Q: What does r2SCAN meta-GGA give for calcite-type CCoO$_3$?
A: The net moment is 0.00 μB/formula unit.

Task: estimate the r2SCAN meta-GGA result for CaCuZnMnSe4 [P3m1] (remark: the magnetic order is undecided).
Answer: net moment per formula unit 0.01 μB

Q: What does PBEsol+SOC give for YSm2Mg [P4mm] (remark: another spin order may be lower)?
A: The net moment is 12.93 μB/formula unit.

Q: What does r2SCAN meta-GGA give for CrAu4 [C2/m]?
A: The total spin moment is 0.00 μB/formula unit.